Calculated properties

## Si: silicon with 1 B added and 3 Si removed, structure faab14
PBEsol results
energy from the start: -2.15 eV